Calculated properties

When TlBa3I2 (Immm) is calculated with r2SCAN+rVV10, the DOS at E_F with SOC is 0.63 per eV per atom.